Sn2Si2Ge3C in Cmm2 by r²SCAN (remark: doubtful: two programs disagree under PBEsol) => ΔE_mix vs. Cmm2 Sn2Si5C and Cmm2 Sn2Ge5C -32.06 meV/atom